Simulation summary

Compound & Space group & Theory & Result \\
\hline
TiV2Si6 & C222 & DFT-PBEsol & cell volume V 231.8 Å³; number of formula units Z 2; volume per atom 12.88 Å³ \\
Al2GaP3 & Cmc21 & DFT-PBE & cell volume V (24 atoms) 501.3 Å³ \\
Cd6BeTe7 & R3m & DFT-r2SCAN & unit-cell volume (hexagonal axes, 42 atoms) 1409 Å³ \\
Li3AcSb2 & P-3m1 & DFT-HSE06 & cell volume V 145.6 Å³; number of atoms in the cell 6; volume per atom 24.26 Å³ \\
Heusler HfAu2In & - & PET-OMAD-S (machine-learned potential) & volume of the conventional unit cell 299.4 Å³; number of formula units Z 4 \\
LaRhSi3 & I4mm & MACE-MPA-0 (machine-learned potential) & unit cell volume (10 atoms) 182.9 Å³ \\
Co2Pt4AuCu & P4mm & DFT-PBEsol & unit cell volume 110.4 Å³; number of atoms in the cell 8; volume per atom 13.80 Å³ \\
Mg3Al & Pm-3m & CHGNet 0.3.0 (machine-learned potential) & volume of the conventional unit cell 83.40 Å³; number of formula units Z 1 \\
Zr3Ta5N8 & Amm2 & MACE-MPA-0 (machine-learned potential) & cell volume 358.3 Å³; number of formula units Z 2 \\
TiRu7 & Fm-3m & SOGGA & volume of the unit cell (Z = 4) 429.9 Å³ \\
Sc4CoSb & C2/c & r²SCAN+rVV10 & conventional cell volume (Z = 4) 516.6 Å³ \\
V2Pd5Pt5 & C2/m & DFT-r2SCAN & cell volume (Z = 2) 353.8 Å³ \\
Al2MoNi & Cmmm & DFT-r2SCAN & cell volume V (8 atoms) 107.3 Å³; volume per atom 13.41 Å³ \\
Na4Cl3F & Pm-3m & DFT-PBE & cell volume 168.2 Å³; number of atoms in the cell 8 \\
Zn2GaHf2N5 & R3m & r²SCAN+rVV10 & cell volume V (hexagonal axes, Z = 3) 355.2 Å³ \\
Cs2InBiI6 & Fm-3m & PET-OMAD-S (machine-learned potential) & unit cell volume 1878 Å³; number of atoms in the cell 40 \\
CaCdSe2 & I41/amd & r²SCAN+rVV10 & conventional cell volume 388.5 Å³; number of atoms in the cell 16; volume per atom 24.28 Å³ \\
Tl4HgBr6 & P4/mnc & r²SCAN+rVV10 & cell volume V (Z = 2) 681.8 Å³ \\
LuFe2O4 & R-3m & revPBE & unit-cell volume (hexagonal axes, 21 atoms) 263.8 Å³ \\
CdAlAsSe & R3m & DFT (LDA) & cell volume V (hexagonal axes) 292.4 Å³; number of formula units Z 3 \\
PtSi2 & Pnnm & DFT-HSE06 & unit cell volume 94.63 Å³; number of formula units Z 2 \\
Pb6SnTe7 & R-3 & SevenNet-0 (machine-learned potential) & conventional cell volume (hexagonal axes) 1472 Å³; number of formula units Z 3 \\
CdZnSi2Sb2P2 & C2 & DFT-r2SCAN & conventional cell volume 387.0 Å³; number of atoms in the cell 16 \\
TaW4Nb & Cmm2 & vdW-DF2 & unit cell volume 212.6 Å³; number of formula units Z 2 \\
TlCdPS4 & P21/m & r²SCAN+rVV10 & unit cell volume 327.0 Å³; number of formula units Z 2 \\
LaWSb3 & Pbcm & SevenNet-l3i5 (machine-learned potential) & unit cell volume 524.1 Å³; number of atoms in the cell 20; volume per atom 26.21 Å³ \\
Ni2SSe & P42/mcm & DFT-PBEsol & unit cell volume (8 atoms) 133.5 Å³ \\
Mg3Al2O6 & C2/m & DFT-r2SCAN & unit cell volume (Z = 2) 202.6 Å³ \\
Ti2Ru & Cmcm & PET-OMAD-S (machine-learned potential) & cell volume V (Z = 4) 177.3 Å³ \\
BaAlGe & P-6m2 & MACE-MPA-0 (machine-learned potential) & unit cell volume 85.46 Å³; number of formula units Z 1 \\
Sc5P4Se & Immm & SevenNet-l3i5 (machine-learned potential) & unit cell volume (Z = 2) 383.4 Å³ \\
CoAl3 & Cmcm & DFT-r2SCAN & unit cell volume 214.8 Å³; number of atoms in the cell 16 \\